First-principles data

PbZrCl2 in No. 187
functional: r²SCAN+rVV10
unit cell volume (Z = 1): 105.3 Å³

KIrPtSi2 in No. 119
functional: r2SCAN meta-GGA
unit cell volume (Z = 2): 205.3 Å³

ZnGeN2 in No. 14
functional: vdW-DF-cx
unit cell volume: 195.5 Å³
number of formula units Z: 4

BaZrN2 in No. 129
functional: r2SCAN meta-GGA
unit cell volume: 147.0 Å³
number of atoms in the cell: 8
volume per atom: 18.38 Å³

HfSi5N8 in No. 82
functional: GFN1-xTB (tight binding)
unit cell volume (Z = 2): 308.9 Å³
volume per atom: 11.03 Å³

TiPtSi in No. 216
functional: r2SCAN meta-GGA
unit cell volume: 202.0 Å³
number of formula units Z: 4

Ga5PN3Sb in No. 44
functional: DFT (PBEsol)
unit cell volume: 314.3 Å³
number of atoms in the cell: 20

CuGe7V8O32 in No. 8
functional: r2SCAN meta-GGA
unit cell volume: 924.5 Å³
number of atoms in the cell: 96

Pb4HfZrSn2O12 in No. 38
functional: DFT (PBE)
unit cell volume: 580.0 Å³
number of formula units Z: 2

TiNiGeSi in No. 31
functional: optPBE-vdW
unit cell volume (Z = 2): 114.0 Å³

CsRbHfF6 in No. 9
functional: r2SCAN meta-GGA
unit cell volume (36 atoms): 601.6 Å³

AlVTe2O8 in P21/c
functional: r²SCAN+rVV10
unit cell volume (48 atoms): 608.2 Å³